1. Cu2AgBaF8 in I-4, tetragonal: hybrid DFT (HSE06) theoretical gap of one spin 2.71 eV
2. Ni7YO12 in Im-3, cubic: hybrid DFT (HSE06) theoretical gap of one spin 3.06 eV
3. MnAg2Cs3Cl8 in P-3m1, trigonal: hybrid DFT (HSE06) theoretical gap of one spin 5.00 eV
4. TaAl3LaSr3O12 in Amm2, orthorhombic: hybrid DFT (HSE06) theoretical gap of one spin 4.62 eV
5. Cu6LuO8I in Fm-3m, cubic: hybrid DFT (HSE06) theoretical gap of one spin 2.67 eV
6. Zn2NaRb3F9 in P-3m1, trigonal: hybrid DFT (HSE06) theoretical gap of one spin 8.07 eV
7. Sr2Ca2CoFe3O12 in Pm: hybrid DFT (HSE06) theoretical gap of one spin 1.65 eV
8. ordered Co3Ge0.5Si0.5 in P4/mmm, tetragonal: hybrid DFT (HSE06) theoretical gap of one spin 0.92 eV